Li4WO5 (P-1, triclinic), substitutional vanadium impurity at the lithium site, on the 2i (0.07, 0.19, 0.7) site | r2SCAN with HSE06 band edges (remark: further charges may be stable) | ZPL position for electron capture by a center of charge +3: 2.57 eV | Franck–Condon shift for electron capture at charge +3: 1.08 eV | mean phonon energy Eph for capture of an electron by the +3 charge state: 70 meV | HR factor S, lower limit (e⁻ capture, charge state +3): 15.4 | classical barrier for electron capture by multiphonon emission at a center of charge +3: 0.52 eV | emission maximum assuming radiative electron capture by a center of charge +3: 1.49 eV
Mg3Nb6O11 (P-3m1), Mg 2p core level, reference: magnesium, in space group 194 | r2SCAN meta-GGA | VBM-referenced binding energy (BE): 50.37 eV | core-level shift: 0.87 eV | core-level binding energy shift due to initial-state effects: -0.93 eV | screening contribution to the core-level shift: 1.80 eV
bilayer with Bi2Se3 on top of ZrNCl | r2SCAN+rVV10 with HSE06 band edges | electron barrier from ZrNCl into Bi2Se3: -0.896 eV
Li4Ho3TmS8 (R-3m, rhombohedral) | HSE06 hybrid DFT (remark: 4f levels left out) | theoretical band gap Eg: 2.9 eV
Mn2OsSi (F-43m) | PET-OMat-S (machine-learned potential) (remark: not the ground state) | E_f: -0.3 eV atom⁻¹
NbRu on amorphous HfO2 | r2SCAN with HSE06 band edges (remark: a learned potential made the glass; doubtful) | p-SBH: 3.963 eV
BaCaAl4O8 (Imm2, orthorhombic) | r2SCAN meta-GGA | Miller's delta: 0.059 pm/V
BaAlRuO6 (P312, trigonal) | r2SCAN and HSE06 | maximum thickness-shear electromechanical coupling coefficient k²: 0.8 % | largest thin-film piezoelectric coefficient e31,f: 0.38 C/m2 | maximum harvesting FOM (e31,f)²/(ε_0ε_r): 1.1 GPa
Sr3PdAl3Si2 (P-62m, hexagonal) | r2SCAN meta-GGA | magnitude of the Pd quadrupole coupling constant: 31.3 MHz | Pd NQR frequency ν_NQR (highest line): 9.38 MHz | electric field gradient (EFG) Vzz at aluminum nuclei: -1.54 ×10²¹ V/m² | EFG asymmetry (Al): 0.23 | magnitude of the Al quadrupole coupling constant: 5.46 MHz | Al NQR frequency ν_NQR (highest line): 1.62 MHz
Cu3ZnNi4O12 (Im-3) | r2SCAN+U | Cu–O nearest-neighbor distance: 1.85 Å | Ni–O nearest-neighbor distance: 1.90 Å | Zn–O nearest-neighbor distance: 2.50 Å
CsMgInCl6 (P312, trigonal) | r2SCAN+rVV10 | electric field gradient (EFG) Vzz at chlorine nuclei: 9.54 ×10²¹ V/m² | EFG asymmetry (Cl): 0.80 | magnitude of the Cl quadrupole coupling constant: 18.9 MHz | Cl NQR frequency ν_NQR (highest line): 10.4 MHz
CsMnCr2O8 (P-1) | r2SCAN+U | net spin moment: 0.0 μB/atom